We ran r2SCAN+rVV10 on I41md NbP(101) on R-3m Ba2NF(0001) and found that its shortest interatomic distance across the interface is 2.09 Å and its interface dipole Δ is 1.89 eV. When La2Rh4PtB4 in #69 is calculated with DFT-r2SCAN, the reflectance (λ = 450 nm) is 40 %, the reflectance (λ = 550 nm) is 48 %, the reflectance (λ = 633 nm) is 53 % and the reflectance (λ = 650 nm) is 54 %. We ran r2SCAN+U on Li3FeIrO5 in #2 and found that its energy above the convex hull is 28 meV/atom, its mass per unit volume is 6.43 g/cm^3 and its heat of formation with spin-orbit effects included is -1.738 eV atom⁻¹. We ran DFT-r2SCAN on indium tantalate in #30 (absolute temperature 300 K) and found that its lattice thermal conductivity is 11 W/(m K), its κ_lat without phonon-isotope scattering is 11 W/(m K), its lattice thermal conductivity κL for 100 nm grains is 6.3 W/(m K), its thermal diffusivity of the lattice is 4.1 mm²/s, its CV per unit volume is 2.60 MJ/(m³ K) and its mode-heat-capacity-weighted average anharmonic linewidth as a percentage of frequency is 1.5.